First-principles data

Al2Zn3Cu4 [P-3m1, No. 164] | DFT (r2SCAN) | unscreened free-electron (Drude) plasma energy 8.06 eV | minimum unscreened plasma energy over polarizations 7.55 eV | first (lowest) plasmon energy 15.10 eV | solar energy absorption of an opaque layer 31 % | VLT (10 nm film) 13 % | width of the photon-energy range with hyperbolic dispersion 0.00 eV
La8As3PTe4 [R-3m, No. 166] | r²SCAN+rVV10 | average volume of lanthanum atoms by Bader partitioning 23.8 Å3 | average volume of arsenic atoms by Bader partitioning 35.5 Å3 | average volume of phosphorus atoms by Bader partitioning 33.8 Å3 | average volume of tellurium atoms by Bader partitioning 42.4 Å3
Fr2RbCmCl6 [Fm-3m, No. 225] | r²SCAN+rVV10 | mean Bader effective charge QB of Fr 0.91 e | mean Bader effective charge QB of Rb 0.84 e | average Bader charge of Cm 2.04 e | mean Bader effective charge QB of Cl -0.78 e
Zn5Au4Cu [P4/mmm, No. 123] | DFT (r2SCAN) | width of the photon-energy range with hyperbolic dispersion 0.00 eV | ⟨ε2^inter⟩ (800–2500 nm) 23
monoclinic AlGa3N4(010) [wurtzite (11-20)] on top of rhombohedral MnTiO3(01-12) | r²SCAN+rVV10 | interfacial work of separation 2.73 J/m2 | shortest interatomic distance across the interface 1.82 Å | interface dipole Δ 0.39 eV
SnLa6Te5 [C2/m, No. 12] | r²SCAN+rVV10 | cell volume per atom 34.1 Å3/atom
Hf4NiN2 [Cmcm] | DFT (r2SCAN) | 5d-projected electron count per Hf site in the occupied bands 2.8 | Hf 5d-band center vs. EF (occupied states) -2.83 eV | 3d-projected electron count per Ni site in the occupied bands 8.7 | Ni 3d-band center vs. EF (occupied states) -2.58 eV | 2p-projected electron count per N site in the occupied bands 4.1 | N 2p-band center vs. EF (occupied states) -5.32 eV
KPaAs2O8 [P-3m1, No. 164] | r²SCAN shifted to the HSE06 gap | direct absorption onset at α = 1 μm⁻¹ 4.99 eV | computed energy difference ΔE (absorption onset minus band gap) 0.50 eV | direct absorption onset at α = 10 μm⁻¹ 5.48 eV | absorption coefficient at 589 nm from direct transitions 0.00 per μm | photovoltaic efficiency limit of a 0.5 μm film from direct optical transitions 0.0 %
a-Y0.8Ta0.2O1.7/SiGe3 | r²SCAN with hybrid band edges (remark: a learned potential made the glass; this method failed its lab check) | electron tunneling barrier 2.164 eV | hole tunneling barrier 2.856 eV
La2MgPtSe5 [I4/mcm] | r²SCAN+rVV10 | computed band-gap energy 0.00 eV
TaCs3Cl7 [P4/mbm, No. 127] | r²SCAN+rVV10 | NN Ta–Cl separation 2.40 Å | NN Cs–Cl separation 3.43 Å
Al2Co3Ti [Cmmm, No. 65] | DFT (r2SCAN) | elastic stiffness C11 347 GPa | elastic stiffness C12 69.0 GPa | elastic stiffness C13 97.3 GPa | elastic stiffness C22 347 GPa | elastic stiffness C23 94.8 GPa | elastic stiffness C33 341 GPa
OsSbSe [P2_1/c, No. 14] | r²SCAN with HSE06 band edges | p-type Fermi-level pinning energy relative to the valence band maximum -0.15 eV | depth of the n-type pinning level below EC 0.28 eV
CaGe4O9 [C2] | DFT (r2SCAN) | calcium electric field gradient (Vzz) 4.41 ×10²¹ V/m² | (Vxx − Vyy)/Vzz at the Ca site 0.19 | Ca quadrupolar coupling constant CQ (absolute value) 4.35 MHz | highest NQR transition frequency for Ca 0.930 MHz
Co5Ge [Cmmm, No. 65] | DFT (r2SCAN) | enthalpy of formation 0.03 eV atom⁻¹
AlGe [P-1, No. 2] | DFT (r2SCAN) | theoretical density 3.91 g/cm^3 | signed distance to the hull of all other phases (positive above) 51 meV atom⁻¹ | E_coh 3.68 eV atom⁻¹ | DOS at the Fermi level 0.02 per eV per atom